{"formula": "Zr-W compound ZrW2", "sg": "Fd-3m, No. 227", "xc": "DFT (r2SCAN)", "unit cell volume (24 atoms) [Å³]": 440.2, "volume per atom [Å³]": 18.34}
{"formula": "strontium lead titanium oxide SrPbTi2O6", "sg": "P4/mmm, No. 123", "xc": "DFT (r2SCAN)", "unit cell volume [Å³]": 120.6, "number of formula units Z": 1}
{"formula": "silver mercury iodide Ag2HgI4", "sg": "P-42m, No. 111", "xc": "r2SCAN+rVV10", "volume of the conventional unit cell [Å³]": 256.5, "number of formula units Z": 1}
{"formula": "WZnGa2", "sg": "I-4m2", "xc": "DFT (PBEsol)", "conventional cell volume [Å³]": 115.8, "number of atoms in the cell": 8, "volume per atom [Å³]": 14.47}
{"formula": "Rh3PtB2", "sg": "Pm", "xc": "DFT (r2SCAN)", "unit cell volume (6 atoms) [Å³]": 72.96}
{"formula": "HfSiC2", "sg": "Pmm2, No. 25", "xc": "rev-vdW-DF2", "volume of the conventional unit cell [Å³]": 49.71, "number of atoms in the cell": 4}
{"formula": "radium titanium niobium oxide Ra2Ti3Nb4O18", "sg": "P2_1/c, No. 14", "xc": "DFT (r2SCAN)", "volume of the unit cell [Å³]": 703.1, "number of atoms in the cell": 54}
{"formula": "Mn2Te2Se", "sg": "C2/c, No. 15", "xc": "r2SCAN+rVV10", "volume of the unit cell [Å³]": 526.6, "number of formula units Z": 4}
{"formula": "CsSc4FeIrTe2", "sg": "P4/mmm, No. 123", "xc": "DFT (r2SCAN)", "volume of the conventional unit cell (9 atoms) [Å³]": 242.6}
{"formula": "indium bismuth selenide In2Bi2Se5", "sg": "P-3m1, No. 164", "xc": "BEEF-vdW", "cell volume V (Z = 1) [Å³]": 266.8}
{"formula": "orthorhombic BaVS3", "sg": "Cmc2_1, No. 36", "xc": "DFT (r2SCAN)", "volume of the unit cell [Å³]": 466.8, "number of formula units Z": 4}
{"formula": "indium aluminum phosphide InAl2P3", "sg": "Imm2, No. 44", "xc": "DFT (PBEsol)", "unit cell volume (Z = 2) [Å³]": 263.3, "volume per atom [Å³]": 21.94}